Computed values

When orthorhombic tantalum molybdenum sulfide TaMoS$_{4}$ (space group Pmma, orthorhombic) is calculated with r²SCAN, the cell volume (Z = 2) is 235.6 Å³.